Simulation summary

Q: What does MACE-MPA-0 (machine-learned potential) give for Cu₂Co₈TaTi in R3m, no. 160?
A: The unit cell volume (hexagonal axes) is 434.9 Å³ and the number of formula units Z is 3.

Q: What does r2SCAN+rVV10 give for AuBa₆N₂ in C2/m, no. 12?
A: The conventional cell volume (Z = 2) is 697.5 Å³ and the volume per atom is 38.75 Å³.

Task: estimate the r2SCAN result for TiMg₄N₄ in Cmcm, no. 63.
Answer: unit cell volume 437.4 Å³, number of atoms in the cell 36 and volume per atom 12.15 Å³

Q: What does r2SCAN give for CaLaPt2Ga2 in P-3m1?
A: The cell volume V is 130.5 Å³, the number of formula units Z is 1 and the volume per atom is 21.75 Å³.

Q: What does PBEsol give for Hg₃CdSn₄S₈ in P-3m1, no. 164?
A: The volume of the unit cell (16 atoms) is 396.5 Å³.

Q: What does PBEsol give for Cu₂TlCsCl₄ in I222, no. 23?
A: The unit-cell volume is 473.6 Å³ and the number of formula units Z is 2.

Q: What does PBEsol give for Ga₂ZnCu₃ in P4/mmm, no. 123?
A: The cell volume V (Z = 1) is 77.46 Å³ and the volume per atom is 12.91 Å³.

Task: estimate the PBE result for Be₅Ni₃Si in P3m1, no. 156.
Answer: volume of the conventional unit cell (9 atoms) 83.07 Å³ and volume per atom 9.230 Å³

Q: What does PBE+D3(BJ) give for CuNa₅Sb₂ in R-3m, no. 166?
A: The unit-cell volume (hexagonal axes) is 604.9 Å³, the number of formula units Z is 3 and the volume per atom is 25.20 Å³.

Task: estimate the vdW-DF-cx result for Zn4TeSe3 in P-43m.
Answer: unit cell volume (8 atoms) 198.2 Å³

Task: estimate the PET-OMat-S (machine-learned potential) result for MnPtNi6 in P4/mmm.
Answer: conventional cell volume 93.62 Å³ and number of formula units Z 1

Q: What does r2SCAN give for Ta2SiTe2 in R3m?
A: The volume of the conventional unit cell (hexagonal axes, Z = 3) is 372.9 Å³.